First-principles data

orthorhombic Co1 Nb1 Ru3 Ta3 (#38) was studied in MACE-MPA-0 (machine-learned potential), where its conventional cell volume equals 250.2 Å³, its number of atoms in the cell equals 16 and its volume per atom equals 15.64 Å³. 1:2 ordered perovskite Ba3MgNb2O9 was studied in PBE, where its unit cell volume (15 atoms) equals 210.0 Å³. Within r²SCAN, SrRuTeO6 (P312) is found to have a unit cell volume of 127.5 Å³ and a number of formula units Z of 1. Within PET-OMAD-S (machine-learned potential), tetragonal Al3 In1 (#139) is found to have a unit cell volume of 149.2 Å³ and a number of formula units Z of 2. Within r²SCAN, hexagonal Ba1 Ge1 Pd2 (#194) is found to have a cell volume (8 atoms) of 188.3 Å³. Within PBEsol, trigonal Na1 S2 Sc1 (#164) is found to have a cell volume (4 atoms) of 79.74 Å³. Within SevenNet-0 (machine-learned potential), monoclinic AlNbO4 (#12) is found to have a conventional cell volume (Z = 4) of 293.1 Å³. Within PET-OMat-S (machine-learned potential), trigonal As1 Cu1 Fe1 Sb1 (#156) is found to have a cell volume V of 67.56 Å³ and a number of formula units Z of 1. rhombohedral Te5 V1 Y2 (#166) was studied in r2SCAN+rVV10, where its unit-cell volume (hexagonal axes, 24 atoms) equals 757.9 Å³. Within PBEsol, orthorhombic ordered Al0.5Ga1.5CO (#42) is found to have a volume of the unit cell of 380.4 Å³ and a number of atoms in the cell of 32. YMnO3 (P63cm) was studied in rev-vdW-DF2, where its cell volume (Z = 6) equals 369.9 Å³. t-LaNbO4 was studied in r²SCAN, where its unit cell volume (Z = 4) equals 339.8 Å³. orthorhombic Mg4 S1 Se2 Te1 (#38) was studied in HISS, where its conventional cell volume equals 430.6 Å³ and its number of formula units Z equals 2. monoclinic F6 Fe2 K1 (#15) was studied in PBE+U, where its unit cell volume (Z = 4) equals 582.1 Å³. Within PBE+D4, cubic SrCl2 is found to have a unit cell volume (12 atoms) of 338.4 Å³ and a volume per atom of 28.20 Å³. orthorhombic Mg1 Ni1 Zn1 (#74) was studied in r²SCAN, where its unit cell volume (Z = 4) equals 169.7 Å³. SrHfO3 (Pnma) was studied in r²SCAN, where its unit-cell volume equals 273.0 Å³ and its number of atoms in the cell equals 20. tetragonal Re3 W1 (#123) was studied in PBEsol, where its unit cell volume equals 59.65 Å³, its number of atoms in the cell equals 4 and its volume per atom equals 14.91 Å³. trigonal In1 O8 Sc1 W2 (#164) was studied in SevenNet-l3i5 (machine-learned potential), where its unit cell volume equals 232.2 Å³ and its number of atoms in the cell equals 12. Within PBE, RuCoNiSi6 (Imm2) is found to have a volume of the conventional unit cell (18 atoms) of 247.0 Å³. triclinic Cr2 F6 Na1 (#2) was studied in r2SCAN+U, where its conventional cell volume equals 257.0 Å³, its number of atoms in the cell equals 18 and its volume per atom equals 14.28 Å³. Within PET-OMAD-S (machine-learned potential), tetragonal Au1 La1 Zn3 (#107) is found to have a unit cell volume of 194.7 Å³ and a number of formula units Z of 2. KScTe2 (P63/mmc) was studied in LDA, where its unit cell volume (8 atoms) equals 239.8 Å³ and its volume per atom equals 29.98 Å³. Within r²SCAN, rhombohedral Mg1 O3 Ti2 (#166) is found to have a unit-cell volume (hexagonal axes, 18 atoms) of 169.6 Å³. Within PBE, monoclinic Ge1 N2 O1 Si1 (#8) is found to have a cell volume of 264.1 Å³ and a number of formula units Z of 4. Within r²SCAN, tetragonal Ga6 Mg2 Sr3 Zn4 (#139) is found to have a unit cell volume (30 atoms) of 641.7 Å³ and a volume per atom of 21.39 Å³. Within PBEsol, orthorhombic As1 Cu1 P1 Sr2 (#36) is found to have a conventional cell volume of 509.2 Å³ and a number of formula units Z of 4. cubic Rh1 S1 Sb1 (#198) was studied in r2SCAN+rVV10, where its unit cell volume equals 221.2 Å³ and its number of formula units Z equals 4. trigonal Ag1 Cu4 Ir1 (#156) was studied in BEEF-vdW, where its unit cell volume (Z = 1) equals 83.48 Å³. Within GFN1-xTB (tight binding), monoclinic Ge1 Si2 (#8) is found to have a volume of the unit cell of 546.4 Å³, a number of formula units Z of 8 and a volume per atom of 22.77 Å³. Within MACE-MPA-0 (machine-learned potential), rhombohedral C5 Nb2 Ta2 V1 (#160) is found to have a unit cell volume (hexagonal axes, 30 atoms) of 327.1 Å³ and a volume per atom of 10.90 Å³. Within r²SCAN, orthorhombic In1 Mg1 Rh2 (#63) is found to have a cell volume V of 250.1 Å³, a number of atoms in the cell of 16 and a volume per atom of 15.63 Å³.